r2SCAN meta-GGA predicts that Zr10FeSb5 [I422] has a magnetic moment per formula unit of 0.00 μB. DFT-LDA predicts that Na₂CoF₆ [No. 225] (remark: another spin order may be lower) has a magnetic moment per formula unit of 1.00 μB. r2SCAN meta-GGA predicts that CsMnCl₃ [No. 166] has a magnetic moment per formula unit of 0.00 μB. DFT (PBEsol) gives CoNi₂Pd [No. 123] a magnetic moment per formula unit of 3.28 μB. r2SCAN meta-GGA gives ScFe₄As₂ [No. 136] a magnetic moment per formula unit of 8.65 μB. r²SCAN+U+rVV10 gives Cu2CoSbO5 [P-1] a magnetic moment per formula unit of 1.00 μB. HSE06 hybrid DFT gives CaFe₃O₄ [No. 221] (remark: another spin order may be lower) a magnetic moment per formula unit of 12.0 μB. r2SCAN meta-GGA gives Ru₂NbIn [No. 225] a magnetic moment per formula unit of 0.00 μB. HSE03 gives MnCoFe₃Ni₃ [No. 107] (remark: another spin order may be lower) a magnetic moment per formula unit of 17.14 μB. r2SCAN meta-GGA predicts that Gd₃Al₂CN₃ [No. 160] has a magnetic moment per formula unit of 0.00 μB. r2SCAN meta-GGA predicts that CaMnAsH [No. 129] (remark: other calculations of this phase find no net moment) has a magnetic moment per formula unit of 2.21 μB. DFT (PBE) gives FeNiHfTiO₆ [No. 146] (remark: another spin order may be lower) a magnetic moment per formula unit of 4.38 μB. HSE06 hybrid DFT gives Mn5Hg3S8 [P3m1] (remark: not the ground state) a magnetic moment per formula unit of 25.00 μB. r²SCAN+U predicts that Ca₄MnO₅ [No. 12] has a magnetic moment per formula unit of 0.00 μB. r2SCAN meta-GGA predicts that Al₃₄(NH)₄(NH₂)N₃₁ [No. 8] has a magnetic moment per formula unit of 0.00 μB. r2SCAN meta-GGA gives ZrNb₂O₇ [No. 15] a magnetic moment per formula unit of 0.00 μB.